First-principles data

r2SCAN meta-GGA run on AgSn₄(PO₄)₆ [P-1, no. 2] finished: electron m* at 16° relative to the a axis = 3.5 m0, electron effective mass at 16° from [01−1] = 5.2 m0, electron effective mass at 20° from [1−1−1] = 16 m0
r2SCAN meta-GGA run on K₂BaCr₂O₈ [R-3m, no. 166] finished: ab-plane effective electron mass = 4.9 m0, electron effective mass along the c axis = 4.3 m0
r2SCAN meta-GGA run on ordered Zr₀.₅Ti₀.₅O₂ [C2/m, no. 12] finished: effective electron mass in the b direction = 1.9 m0, conduction-band effective mass 6° off the bc-plane normal = 3.2 m0, electron effective mass me* at 6° from c = 18 m0
r2SCAN meta-GGA run on Sr₂CuF₇ [C2/c, no. 15] finished: electron effective mass at 23° from [101] = 2.0 m0, electron effective mass at 12° from [10−1] = 5.0 m0